Computed values

[r²SCAN+U] MnInO3 in No. 194: volume of the conventional unit cell = 116.3 Å³, number of formula units Z = 2, volume per atom = 11.63 Å³